LDA predicts that niobium germanium carbide (Nb2GeC) (space group P3m1) has a cell volume V (Z = 1) of 65.30 Å³.
r²SCAN predicts that defect chalcopyrite HgIn2Te4 has a cell volume V (14 atoms) of 507.9 Å³.
r²SCAN gives EuRhSi (space group P4/nmm) a cell volume V of 123.9 Å³ and a number of formula units Z of 2.
r2SCAN+rVV10 predicts that CoSiTe4 (space group P21) has a cell volume V of 1768 Å³ and a number of formula units Z of 12.